DFT results

cubic SrSnO3 (space group Pm-3m) / SCAN / cell volume V 66.83 Å³ / number of atoms in the cell 5
beta-Na$_2$UO$_4$ (space group Pbca, #61) / DFT-r2SCAN / cell volume V (28 atoms) 401.8 Å³